| formula | symmetry | method | result |
|---|---|---|---|
| MoSSe | P63mc | LDA | unit-cell volume (6 atoms) 108.9 Å³ |
| GeH2Br2 (dibromogermane) | C2/c | rev-vdW-DF2 | unit-cell volume 495.2 Å³; number of formula units Z 4 |
| B2 IrAl | Pm-3m | rSCAN | unit-cell volume (Z = 1) 26.83 Å³ |
| CuAg | P4/mmm | r2SCAN | unit-cell volume 28.80 Å³; number of atoms in the cell 2; volume per atom 14.40 Å³ |
| Si2CGe | R3m | PBE | unit-cell volume (hexagonal axes) 184.3 Å³; number of formula units Z 3 |
| Tl2AcNp3O12 | C2/m | r2SCAN+U | unit-cell volume 628.6 Å³; number of formula units Z 2 |
| PbCO3 (lead(II) carbonate) | Pmmn | r2SCAN+rVV10 | unit-cell volume (Z = 2) 120.4 Å³; volume per atom 12.04 Å³ |
| Sc3Se2O2 | C2/m | r2SCAN+D3(BJ) | unit-cell volume 228.8 Å³; number of formula units Z 2 |
| CdI2-type rhodium ditelluride | - | rev-vdW-DF2 | unit-cell volume (Z = 1) 72.51 Å³ |
| MoSeTe | Pnnm | r2SCAN+D3(BJ) | unit-cell volume 276.2 Å³; number of formula units Z 4; volume per atom 23.01 Å³ |
| CdZnV2O7 | C2 | PBE | unit-cell volume (22 atoms) 298.1 Å³; volume per atom 13.55 Å³ |
| ferroelectric lithium metaniobate | - | MACE-MPA-0 (machine-learned potential) | unit-cell volume (hexagonal axes) 335.4 Å³; number of atoms in the cell 30 |
| WC-type hafnium monosulfide | - | TM | unit-cell volume 33.51 Å³; number of atoms in the cell 2; volume per atom 16.76 Å³ |
| TaNb3SbN3 | Cm | HSE06 | unit-cell volume (16 atoms) 227.6 Å³ |
| Pt3Ge | C2/m | r2SCAN | unit-cell volume 245.9 Å³; number of atoms in the cell 16 |
| TcCo5Al2 | I4/mmm | r2SCAN | unit-cell volume 189.6 Å³; number of formula units Z 2; volume per atom 11.85 Å³ |
| Hf3Ru4Al | R-3m | PET-OMat-S (machine-learned potential) | unit-cell volume (hexagonal axes, 24 atoms) 388.6 Å³ |
| ordered BaSe0.5Te0.5 | R-3m | PET-OMat-S (machine-learned potential) | unit-cell volume (hexagonal axes) 489.8 Å³; number of atoms in the cell 12 |
| ScRhPtZn | F-43m | r2SCAN | unit-cell volume (Z = 4) 244.1 Å³ |
| Ho2GaSe | Cmcm | r2SCAN | unit-cell volume 371.0 Å³; number of formula units Z 4 |
| NaMg2AlSe2S2 | Fmm2 | PBEsol | unit-cell volume (32 atoms) 772.4 Å³ |
| Y4Ga5Si2 | P2/m | r2SCAN | unit-cell volume (Z = 1) 231.1 Å³ |
| CoPS (cobalt phosphosulphide) | Pmn2_1 | B1WC | unit-cell volume 77.70 Å³; number of atoms in the cell 6 |
| LuKO2 | R-3m | N12 | unit-cell volume (hexagonal axes, 12 atoms) 210.8 Å³ |